At the rVV10 level, BiSeBr (P21/m) (+1.12% shear strain between [010] and [100]) shows a lowest Γ-point phonon frequency excluding acoustic modes (imaginary reported as negative) of 27.03 cm-1. At the r²SCAN+rVV10 with HSE06 band edges level, a Bi_Se center in rhombohedral Bi₂Se₃ (R3̄m) (Wyckoff 6c, x = 0, y = 0, z = 0.21, in the chemical potential limit that most favors the defect) shows a defect formation energy with EF halfway between the VBM and CBM of 0.68 eV.